Computed values

Sr5W3O14 (space group Cc, no. 9) by MPB, on r2SCAN with the gap of HSE06 -> min. pitch of two adjacent waveguides operating at 532 nm 860 nm